Li2AuCoO4 (Pm) / mBEEF / net magnetic moment 0.00 μB/formula unit
ZnNiCoO4 (No. 74) / DFT-HSE06 (remark: another spin order may be lower) / net magnetic moment 1.00 μB per formula unit
CrGa2ScSe6 (No. 14) / r2SCAN+rVV10 / total moment μ_tot 0.00 μB per formula unit
LaBa5Te6 (No. 12) / r2SCAN+rVV10 / net magnetic moment 0.00 μB/formula unit
CuMn2F6 (C2/m) / r2SCAN+U / total moment μ_tot 9.0 μB per formula unit
CoFe5B2 (No. 119) / DFT-r2SCAN / magnetic moment 14.59 μB per formula unit
K5RbS3 (No. 44) / DFT-r2SCAN / total spin moment per formula unit 0.00 μB
GaCuO2 (No. 156) / HSEsol / magnetic moment per formula unit 0.11 μB
V2O5 (No. 14) / r2SCAN+rVV10 / magnetic moment 0.00 μB/formula unit
Ga2Mg2Cu2Cs4Se5S3 (No. 5) / HSEsol / magnetic moment per formula unit 0.00 μB
Zn4Ag3F12 (No. 204) / r2SCAN+rVV10 (remark: the magnetic order is undecided) / net magnetic moment 1.00 μB/formula unit
Ta3Zr3C (No. 227) / DFT-PBEsol / magnetic moment 0.00 μB per formula unit
SnIn2ZnO6 (No. 146) / DFT-HSE06 / total magnetic moment 0.00 μB per formula unit
V2O2ClBr (No. 25) / PBE+D3(BJ) (remark: other calculations of this phase find no net moment) / magnetic moment 4.00 μB per formula unit
Zr3ON (No. 148) / DFT-r2SCAN / total spin moment 0.00 μB/formula unit
FeRbSi3O8 (No. 5) / DFT-r2SCAN / magnetic moment per formula unit 0.00 μB
Rh2RbAs2 (No. 139) / r2SCAN+rVV10 / total magnetic moment 0.00 μB per formula unit
HfOBr2 (No. 44) / DFT-r2SCAN / total magnetic moment 0.00 μB per formula unit
zircon-type CrErO4 / r2SCAN+U (remark: 4f moments left out) / net moment per formula unit 1.00 μB
V2ZrO6 (No. 8) / HSEsol (remark: the magnetic order is undecided) / magnetic moment per formula unit 2.00 μB
PbCo6Gd12 (No. 204) / DFT-r2SCAN / magnetic moment per formula unit 84.72 μB
Ga2Fe2S5 (No. 164) / BEEF-vdW (remark: not the ground state) / magnetic moment per formula unit 7.58 μB
PdRhLaBa (No. 59) / r2SCAN+rVV10 / total magnetic moment per formula unit 0.00 μB
GeOsS (Pmn21) / DFT-PBEsol / magnetic moment 0.00 μB/formula unit
In4Gd (No. 11) / HSEsol (remark: another spin order may be lower) / magnetic moment 7.31 μB/formula unit
W2TaLu2Si4 (No. 14) / DFT-PBE / total spin moment 0.00 μB per formula unit
FeCoAl2 (P4/mmm) / DFT-r2SCAN (remark: doubtful: it relaxed to a cell whose proportions differ from the given one's by over 8%) / total moment μ_tot 2.16 μB per formula unit
SrCo2GeO6 (C2/c) / r2SCAN+U / total spin moment 0.00 μB per formula unit
Be2SrBaSi2 (No. 187) / DFT-r2SCAN / magnetic moment 0.00 μB/formula unit
Hf5Al2N3 (No. 166) / DFT-r2SCAN / total magnetic moment 0.00 μB/formula unit
Mo6Tl5Te9 (No. 6) / DFT-r2SCAN / total magnetic moment per formula unit 0.00 μB
Co2CrGe (No. 225) / DFT-PBEsol / total magnetic moment per formula unit 4.0 μB